First-principles data

r2SCAN meta-GGA gives Sc2Cu2Al [P4/mbm] a shear modulus of 42.7 GPa, a Young's modulus of 112 GPa, a Poisson ratio of 0.31, a density of 4.78 g/cm³, a hydrostatic bulk modulus of 98.1 GPa and a universal anisotropy index of 1.3.

r2SCAN+rVV10 predicts that C12H14Cl4CuF2N2 [P21/c] has a shear modulus of 6.5 GPa, a Young's modulus of 16.9 GPa, a Poisson ratio of 0.29, a density of 1.88 g/cm³, a hydrostatic bulk modulus of 13.1 GPa and a universal anisotropy index of 0.54.

r2SCAN+rVV10 gives Na2UO4 (sodium monouranate) [P2/m] a shear modulus of 28 GPa and a Young's modulus of 70 GPa.

r2SCAN meta-GGA gives Lu2Cu2In [P4/mbm] a shear modulus of 42.4 GPa, a Young's modulus of 109 GPa, a Poisson ratio of 0.29, a density of 9.99 g/cm³, a hydrostatic bulk modulus of 86.1 GPa and a universal anisotropy index of 0.50.

r2SCAN meta-GGA predicts that Mn2O3Pr2Se2 [I4/mmm] has a shear modulus of 44.5 GPa, a Young's modulus of 114 GPa, a Poisson ratio of 0.28, a density of 6.21 g/cm³, a hydrostatic bulk modulus of 79.0 GPa and a universal anisotropy index of 0.55.

r2SCAN meta-GGA predicts that As4O12Sn [Pbcn] has a shear modulus of 40 GPa and a Young's modulus of 95 GPa.

r2SCAN+rVV10 predicts that Au4Ca3 [R-3] has a shear modulus of 19 GPa and a Young's modulus of 52 GPa.

r2SCAN+U predicts that RbFeCr2O8 [Pnma] has a shear modulus of 23.2 GPa, a Young's modulus of 56.7 GPa, a Poisson ratio of 0.22, a density of 3.53 g/cm³, a hydrostatic bulk modulus of 30.4 GPa and a universal anisotropy index of 0.79.